Computed values

Formula & Symmetry & Method & Remark & Result \\
\hline
O1 Zr2 & P$\bar{3}$m1, No. 164 & hybrid DFT (HSE06) & - & unit cell volume (Z = 1) 47.68 Å³ \\
melilite-type Be$_2$Pr$_2$GeO$_7$ & - & MACE-MPA-0 (machine-learned potential) & not the ground state & unit cell volume 292.6 Å³; number of atoms in the cell 24; volume per atom 12.19 Å³ \\